Calculated properties

| Formula | Space group | Case | Method | Remark | Result |
|---|---|---|---|---|---|
| Cu$_2$TiS$_3$ | C2/m, #12 | - | r2SCAN | - | C$_v$(50 K) 32.4 J/(mol K); C$_v$(100 K) 75.6 J/(mol K); C$_v$(200 K) 120.0 J/(mol K); C$_v$(298 K) 135.0 J/(mol K); C$_v$(600 K) 145.8 J/(mol K); C$_v$(1000 K) 148.2 J/(mol K) |
| Sc$_5$Nb$_2$O$_{12}$ | C2/m, #12 | ε$_{biax}$ = -1.5% in the (100) plane | PBEsol+DMFT | - | Sommerfeld parameter γ 2.89 mJ/(mol K²) |
| YCoBr | P$\bar{3}$m1, #164 | - | r²SCAN+rVV10 | - | distance to the convex hull 0.0 meV/atom; E$_{coh}$ 4.71 eV atom⁻¹; electronic density of states at the Fermi level N(E$_F$) 0.27 per eV per atom; bare electronic specific heat coefficient γ 1.89 mJ/(mol K²); ρ 5.33 g/cm3 |
| Ca$_3$Pd$_2$Zn$_3$ | Cmcm, #63 | - | r2SCAN | - | distance to the convex hull 21 meV/atom; E$_{coh}$ 2.89 eV atom⁻¹; electronic density of states at the Fermi level N(E$_F$) 0.47 per eV per atom; bare electronic specific heat coefficient γ 8.88 mJ/(mol K²); ρ 5.08 g/cm3 |
| amorphous Hf80Si20 oxynitride with 48% N | - | - | r²SCAN+rVV10 | a learned potential made the glass | vibrational contribution to the entropy at 300 K 2.31 k_B per atom; energy of zero-point motion 75.6 meV/atom |
| Nb$_3$Fe$_4$Ge$_4$ | Immm, #71 | - | r2SCAN | - | distance to the convex hull 123 meV/atom; E$_{coh}$ 5.05 eV atom⁻¹; electronic density of states at the Fermi level N(E$_F$) 0.47 per eV per atom; bare electronic specific heat coefficient γ 12.2 mJ/(mol K²); ρ 8.12 g/cm3 |
| CrB | Cmcm, #63 | - | PBEsol+DMFT | - | Sommerfeld parameter γ 4.084 mJ/(mol K²) |
| ScHf2Pd2 | P4/mbm | - | r2SCAN | - | distance to the convex hull 118 meV/atom; E$_{coh}$ 5.54 eV atom⁻¹; electronic density of states at the Fermi level N(E$_F$) 0.83 per eV per atom; bare electronic specific heat coefficient γ 9.75 mJ/(mol K²); ρ 10.52 g/cm3; spin-orbit-corrected formation energy per atom -0.556 eV atom⁻¹ |
| CeRhC$_2$ | P4$_3$, #78 | - | r2SCAN | - | distance to the convex hull 0.0 meV/atom; E$_{coh}$ 6.58 eV atom⁻¹; electronic density of states at the Fermi level N(E$_F$) 0.25 per eV per atom; bare electronic specific heat coefficient γ 2.40 mJ/(mol K²); ρ 7.54 g/cm3 |
| ScNbAl$_4$ | F$\bar{4}$3m, #216 | - | PBEsol+DMFT | - | Sommerfeld parameter γ 0.966 mJ/(mol K²) |
| MgNi$_2$In$_2$ | Pmmn, #59 | - | r2SCAN | - | distance to the convex hull 42 meV/atom; E$_{coh}$ 3.34 eV atom⁻¹; electronic density of states at the Fermi level N(E$_F$) 0.51 per eV per atom; bare electronic specific heat coefficient γ 6.00 mJ/(mol K²); ρ 7.16 g/cm3 |
| CuCr$_4$SnSe$_8$ | F$\bar{4}$3m, #216 | - | r2SCAN | - | distance to the convex hull 19 meV/atom; E$_{coh}$ 3.65 eV atom⁻¹; electronic density of states at the Fermi level N(E$_F$) 0.28 per eV per atom; bare electronic specific heat coefficient γ 9.2 mJ/(mol K²); ρ 5.54 g/cm3; spin-orbit-corrected formation energy per atom -0.696 eV atom⁻¹ |